DFT results

| Crystal | Space group | Theory | Magnetic moment [μB/formula unit] |
|---|---|---|---|
| Fe4NiPd3 | I4/mmm | DFT-r2SCAN | 14.07 |